HScTe (P-6m2) / r2SCAN, quasi-harmonic to first order / r²SCAN orientation-averaged coefficient of linear thermal expansion at 300 K: 14.6 10⁻⁶/K / average linear thermal expansion coefficient from 300 to 1000 K calculated with r2SCAN: 17.0 10⁻⁶/K / average Grüneisen parameter at 300 K (r2SCAN): 1.85
OsSbTa (F-43m) / r2SCAN, quasi-harmonic to first order / r²SCAN orientation-averaged coefficient of linear thermal expansion at 300 K: 5.3 10⁻⁶/K / average linear thermal expansion coefficient from 300 to 1000 K calculated with r2SCAN: 5.5 10⁻⁶/K / average Grüneisen parameter at 300 K (r2SCAN): 1.64
SrSiF6 (strontium silicofluoride) (R-3m) / r2SCAN, quasi-harmonic to first order / r²SCAN orientation-averaged coefficient of linear thermal expansion at 300 K: 21.6 10⁻⁶/K / average Grüneisen parameter at 300 K (r2SCAN): 1.61
PaTc2Zr (Fm-3m) / r2SCAN, quasi-harmonic to first order / r²SCAN orientation-averaged coefficient of linear thermal expansion at 300 K: 6.1 10⁻⁶/K / average linear thermal expansion coefficient from 300 to 1000 K calculated with r2SCAN: 6.2 10⁻⁶/K / average Grüneisen parameter at 300 K (r2SCAN): 1.43